tetragonal AgCd2GaO4 (silver cadmium gallium oxide) (No. 121) was studied in MACE-MPA-0 (machine-learned potential), where its volume of the unit cell equals 249.1 Å³ and its number of formula units Z equals 2.
cubic NaLa3SiSe3 (No. 214) was studied in DFT (r2SCAN), where its volume of the unit cell (64 atoms) equals 1878 Å³.
Cu3Se2S (P-6m2) was studied in DFT (r2SCAN), where its cell volume equals 111.9 Å³, its number of atoms in the cell equals 6 and its volume per atom equals 18.65 Å³.
orthorhombic Mg2AgF5 (magnesium silver fluoride) (No. 63) was studied in r²SCAN+D4, where its volume of the unit cell equals 391.3 Å³ and its number of formula units Z equals 4.
TiRhIrIn (F-43m) was studied in DFT (r2SCAN), where its conventional cell volume (Z = 4) equals 251.8 Å³.
orthorhombic Sr3RuN3 (strontium ruthenium nitride) (No. 63) was studied in DFT (r2SCAN), where its cell volume equals 514.1 Å³, its number of atoms in the cell equals 28 and its volume per atom equals 18.36 Å³.
trigonal In2AlSb2As (No. 156) was studied in DFT-PBEsol, where its cell volume V (6 atoms) equals 183.8 Å³.
orthorhombic Co3PdPt2 intermetallic (No. 38) was studied in DFT (r2SCAN), where its volume of the unit cell (12 atoms) equals 158.6 Å³.
orthorhombic La3HfN4 (lanthanum hafnium nitride) (No. 31) was studied in DFT (r2SCAN), where its unit-cell volume equals 316.5 Å³ and its number of formula units Z equals 2.
Within PET-MAD-S 1.6+D3(BJ) (machine-learned potential), trigonal AlAsSiSe (No. 156) is found to have a unit cell volume (4 atoms) of 94.25 Å³.
Within DFT-PBEsol, cubic TbAg2Ga intermetallic (No. 225) is found to have a conventional cell volume (Z = 4) of 306.2 Å³ and a volume per atom of 19.13 Å³.
monoclinic Li11FeCr2Ti4O18 (No. 12) was studied in r²SCAN+U, where its conventional cell volume equals 638.6 Å³ and its number of formula units Z equals 2.